compound	space group	case	functional	remark	result
Cs2IrCl6	Fm-3m	(110) surface, ending in 2 Cl over Cs2IrCl2, from the bulk band edges	HSE06	-	E$_{vac}$ − E$_{CBM}$ 5.85 eV
I-42d SiO$_{2}$(100)/Pm-3m SrZrO$_{3}$(110) junction	-	-	r2SCAN+rVV10	-	shortest nearest-neighbour distance across the interface 1.61 Å
C$_{2}$H$_{4}$N$_{8}$O$_{2}$Rb$_{2}$	P2$_{1}$/c, #14	-	r2SCAN+rVV10	-	G 9.5 GPa; tensile modulus 25.4 GPa; Poisson's ratio ν 0.34; ρ 2.56 g/cm³; bulk modulus B 24.0 GPa; universal anisotropy 2.8
Au$_{2}$TiAl	Fm-3m, #225	-	r2SCAN	-	wavelength of the reflectance dip 570 nm; minimum reflectance of the dip 39 %
In3AlP3As	Amm2	-	BEEF-vdW	-	volume 25.9 Å³ per atom
Ca2GeI6	P-31m	-	r2SCAN+rVV10	-	effective mass of holes in the a–b plane 2.0 m0; c-axis hole effective mass 0.93 m0
Ta2Ru3Sn2	R3m	holes	HSE06+SOC	-	(PF/τ)_max (300 K) 15 ×10¹⁰ W/(m K² s); (PF/τ)_max (600 K) 36 ×10¹⁰ W/(m K² s); (PF/τ)_max (900 K) 55 ×10¹⁰ W/(m K² s)
La$_{3}$MnGaSe$_{7}$	P6$_{3}$, #173	Te$_{Se}$ (site 2 of 3), 1 out of 28	SOGGA	not the ground state; doubtful: it includes the strain energy of another functional's geometry	substitution energy E$_{sub}$ 0.80 eV